r2SCAN+U gives Fe3Rh7O15 (P63/mcm) an average volume per atom of 11.1 A^3/atom.